Formula, Space group, Case, Functional, Electronic heat capacity coefficient γ [mJ/(mol K²)]
Mo3Al4, I4/mmm, -, PBEsol+DMFT, 12.635
TiSe2, P63mc, -0.8% biaxial strain in the (0001) plane, PBEsol+DMFT, 2.565
tetragonal NdCoAsO, #129, -, PBEsol+DMFT, 11.936
cubic Pd7Pb, #225, constrained to the Ag7Pb lattice, PBEsol+DMFT, 21.864